Calculated properties

Ti3Rh2Au (P4/mmm) by r2SCAN + spin-orbit coupling => magnetocrystalline anisotropy constant 0.12 MJ/m³, E$_{MCA}$ 0.034 meV per magnetic atom, spin magnetization μ₀M 0.23 T
Ca$_2$CoIr$_3$ (R$\bar{3}$m) by r2SCAN + spin-orbit coupling => magnetocrystalline anisotropy constant -5.88 MJ/m³, E$_{MCA}$ -3.8 meV per magnetic atom, spin magnetization μ₀M 0.20 T
Cs3KMn2Cl8 (P-3m1) by r2SCAN + spin-orbit coupling => magnetocrystalline anisotropy constant -0.053 MJ/m³, E$_{MCA}$ -0.078 meV per magnetic atom
CoRhSb2 (P-3m1) by r2SCAN + spin-orbit coupling => magnetocrystalline anisotropy constant 0.21 MJ/m³, E$_{MCA}$ 0.095 meV per magnetic atom
Sc$_3$Co$_8$In (P3m1) by r2SCAN + spin-orbit coupling => magnetocrystalline anisotropy constant 1.00 MJ/m³, E$_{MCA}$ 0.13 meV per magnetic atom, anisotropy field B$_a$ 3.2 T, κ (magnetic hardness) 1.43, upper limit of the energy product 122 kJ/m³, spin magnetization μ₀M 0.78 T